First-principles data

Within r2SCAN, EuDy2S4 (space group Pnma) is found to have a ratio of bulk modulus to shear modulus of 1.75, a longitudinal wave velocity of 4.22 km/s, a S-wave velocity VS of 2.40 km/s, a Debye sound velocity vD of 2.67 km/s, a Debye temperature (ΘD) of 276 K and a minimum lattice contribution to the thermal conductivity of 0.60 W/(m·K).
MoCrRh₂ (space group #139) was studied in r2SCAN (remark: metallic, and in good metals electrons carry most of the heat), where its ratio of bulk modulus to shear modulus equals 1.87, its longitudinal wave velocity equals 6.09 km/s, its S-wave velocity VS equals 3.40 km/s, its Debye sound velocity vD equals 3.79 km/s, its Debye temperature (ΘD) equals 468 K and its minimum lattice contribution to the thermal conductivity equals 1.2 W/(m·K).
LaAu₂GeSi (space group #107) was studied in r2SCAN (remark: metallic, and in good metals electrons carry most of the heat), where its ratio of bulk modulus to shear modulus equals 2.28, its longitudinal wave velocity equals 4.03 km/s, its S-wave velocity VS equals 2.12 km/s, its Debye sound velocity vD equals 2.37 km/s, its Debye temperature (ΘD) equals 259 K and its minimum lattice contribution to the thermal conductivity equals 0.62 W/(m·K).
Within r2SCAN+U, YFeO₄ (space group #141) is found to have a ratio of bulk modulus to shear modulus of 2.89, a longitudinal wave velocity of 6.50 km/s, a S-wave velocity VS of 3.16 km/s, a Debye sound velocity vD of 3.56 km/s, a Debye temperature (ΘD) of 448 K and a minimum lattice contribution to the thermal conductivity of 1.3 W/(m·K).
PtAg₈ (space group #139) was studied in r2SCAN (remark: metallic, and in good metals electrons carry most of the heat), where its ratio of bulk modulus to shear modulus equals 3.29, its longitudinal wave velocity equals 3.78 km/s, its S-wave velocity VS equals 1.76 km/s, its Debye sound velocity vD equals 1.98 km/s, its Debye temperature (ΘD) equals 229 K and its minimum lattice contribution to the thermal conductivity equals 0.61 W/(m·K).
Within r2SCAN, Ti5AlTe2 (space group I4/mcm) (remark: metallic, and in good metals electrons carry most of the heat) is found to have a ratio of bulk modulus to shear modulus of 2.01, a longitudinal wave velocity of 5.78 km/s, a S-wave velocity VS of 3.16 km/s, a Debye sound velocity vD of 3.52 km/s, a Debye temperature (ΘD) of 403 K and a minimum lattice contribution to the thermal conductivity of 0.99 W/(m·K).
Within r2SCAN, Ca₂Ir₂Ga (space group #71) (remark: metallic, and in good metals electrons carry most of the heat) is found to have a ratio of bulk modulus to shear modulus of 2.34, a longitudinal wave velocity of 4.26 km/s, a S-wave velocity VS of 2.23 km/s, a Debye sound velocity vD of 2.49 km/s, a Debye temperature (ΘD) of 271 K and a minimum lattice contribution to the thermal conductivity of 0.65 W/(m·K).
Within r2SCAN, Nb₆VCu (space group #139) (remark: metallic, and in good metals electrons carry most of the heat) is found to have a ratio of bulk modulus to shear modulus of 4.17, a longitudinal wave velocity of 5.19 km/s, a S-wave velocity VS of 2.21 km/s, a Debye sound velocity vD of 2.50 km/s, a Debye temperature (ΘD) of 290 K and a minimum lattice contribution to the thermal conductivity of 0.81 W/(m·K).
Within r2SCAN, KSbB2O6 (space group Cc) is found to have a ratio of bulk modulus to shear modulus of 1.83, a longitudinal wave velocity of 5.36 km/s, a S-wave velocity VS of 3.01 km/s, a Debye sound velocity vD of 3.35 km/s, a Debye temperature (ΘD) of 432 K and a minimum lattice contribution to the thermal conductivity of 1.2 W/(m·K).
Within r2SCAN, Y₂Hf₂Ir₃ (space group #166) (remark: metallic, and in good metals electrons carry most of the heat) is found to have a ratio of bulk modulus to shear modulus of 1.92, a longitudinal wave velocity of 4.00 km/s, a S-wave velocity VS of 2.22 km/s, a Debye sound velocity vD of 2.47 km/s, a Debye temperature (ΘD) of 267 K and a minimum lattice contribution to the thermal conductivity of 0.62 W/(m·K).
Within r2SCAN, Ti₄RhIr₃ (space group #139) (remark: metallic, and in good metals electrons carry most of the heat) is found to have a ratio of bulk modulus to shear modulus of 2.89, a longitudinal wave velocity of 5.30 km/s, a S-wave velocity VS of 2.58 km/s, a Debye sound velocity vD of 2.90 km/s, a Debye temperature (ΘD) of 351 K and a minimum lattice contribution to the thermal conductivity of 0.96 W/(m·K).
Ca₃C₃Se (space group #187) was studied in r2SCAN, where its ratio of bulk modulus to shear modulus equals 1.96, its longitudinal wave velocity equals 6.02 km/s, its S-wave velocity VS equals 3.31 km/s, its Debye sound velocity vD equals 3.69 km/s, its Debye temperature (ΘD) equals 412 K and its minimum lattice contribution to the thermal conductivity equals 0.99 W/(m·K).
Ba₄MnSb₃O₁₂ (space group #229) was studied in r2SCAN+U (remark: metallic, and in good metals electrons carry most of the heat), where its ratio of bulk modulus to shear modulus equals 1.69, its longitudinal wave velocity equals 6.05 km/s, its S-wave velocity VS equals 3.48 km/s, its Debye sound velocity vD equals 3.87 km/s, its Debye temperature (ΘD) equals 474 K and its minimum lattice contribution to the thermal conductivity equals 1.2 W/(m·K).
Within r2SCAN, LaPt₃Ga₄ (space group #123) (remark: metallic, and in good metals electrons carry most of the heat) is found to have a ratio of bulk modulus to shear modulus of 5.25, a longitudinal wave velocity of 3.82 km/s, a S-wave velocity VS of 1.49 km/s, a Debye sound velocity vD of 1.69 km/s, a Debye temperature (ΘD) of 188 K and a minimum lattice contribution to the thermal conductivity of 0.53 W/(m·K).
Er3Ag3Ga8 (space group Immm) was studied in r2SCAN (remark: metallic, and in good metals electrons carry most of the heat), where its ratio of bulk modulus to shear modulus equals 1.82, its longitudinal wave velocity equals 4.22 km/s, its S-wave velocity VS equals 2.38 km/s, its Debye sound velocity vD equals 2.65 km/s, its Debye temperature (ΘD) equals 298 K and its minimum lattice contribution to the thermal conductivity equals 0.72 W/(m·K).
barium gallate (BaGa₂O₄) (space group #40) was studied in r2SCAN, where its ratio of bulk modulus to shear modulus equals 2.32, its longitudinal wave velocity equals 5.04 km/s, its S-wave velocity VS equals 2.64 km/s, its Debye sound velocity vD equals 2.95 km/s, its Debye temperature (ΘD) equals 351 K and its minimum lattice contribution to the thermal conductivity equals 0.91 W/(m·K).
Within r2SCAN, MnPd8Pt2 (space group C2/m) (remark: metallic, and in good metals electrons carry most of the heat) is found to have a ratio of bulk modulus to shear modulus of 3.03, a longitudinal wave velocity of 4.58 km/s, a S-wave velocity VS of 2.19 km/s, a Debye sound velocity vD of 2.46 km/s, a Debye temperature (ΘD) of 298 K and a minimum lattice contribution to the thermal conductivity of 0.82 W/(m·K).
Within r2SCAN, La₂In₃Si₂ (space group #12) (remark: metallic, and in good metals electrons carry most of the heat) is found to have a ratio of bulk modulus to shear modulus of 1.54, a longitudinal wave velocity of 4.26 km/s, a S-wave velocity VS of 2.51 km/s, a Debye sound velocity vD of 2.78 km/s, a Debye temperature (ΘD) of 284 K and a minimum lattice contribution to the thermal conductivity of 0.61 W/(m·K).
Within r2SCAN, ordered SrRh₂Sn₁.₅Ge₀.₅ (space group #115) (remark: metallic, and in good metals electrons carry most of the heat) is found to have a ratio of bulk modulus to shear modulus of 3.36, a longitudinal wave velocity of 4.26 km/s, a S-wave velocity VS of 1.96 km/s, a Debye sound velocity vD of 2.21 km/s, a Debye temperature (ΘD) of 237 K and a minimum lattice contribution to the thermal conductivity of 0.59 W/(m·K).
Within r2SCAN, Sr₄PdAg₃ (space group #25) (remark: metallic, and in good metals electrons carry most of the heat) is found to have a ratio of bulk modulus to shear modulus of 2.03, a longitudinal wave velocity of 3.20 km/s, a S-wave velocity VS of 1.75 km/s, a Debye sound velocity vD of 1.95 km/s, a Debye temperature (ΘD) of 185 K and a minimum lattice contribution to the thermal conductivity of 0.38 W/(m·K).
Within r2SCAN+rVV10, Ba₅As₂O₂ (space group #69) is found to have a ratio of bulk modulus to shear modulus of 3.75, a longitudinal wave velocity of 3.34 km/s, a S-wave velocity VS of 1.48 km/s, a Debye sound velocity vD of 1.67 km/s, a Debye temperature (ΘD) of 157 K and a minimum lattice contribution to the thermal conductivity of 0.35 W/(m·K).
Within r2SCAN+U, barium iron tantalate (Ba₂FeTaO₆) (space group #225) is found to have a ratio of bulk modulus to shear modulus of 1.77, a longitudinal wave velocity of 6.24 km/s, a S-wave velocity VS of 3.54 km/s, a Debye sound velocity vD of 3.94 km/s, a Debye temperature (ΘD) of 494 K and a minimum lattice contribution to the thermal conductivity of 1.3 W/(m·K).
Within r2SCAN, Zr4MoPt (space group F-43m) (remark: metallic, and in good metals electrons carry most of the heat) is found to have a ratio of bulk modulus to shear modulus of 3.44, a longitudinal wave velocity of 4.64 km/s, a S-wave velocity VS of 2.12 km/s, a Debye sound velocity vD of 2.39 km/s, a Debye temperature (ΘD) of 257 K and a minimum lattice contribution to the thermal conductivity of 0.64 W/(m·K).